First-principles data

* Sr2CuIn3 (#8): DFT (r2SCAN) mean bond length between the Cu site and its 4 nearest neighbours 2.788 Å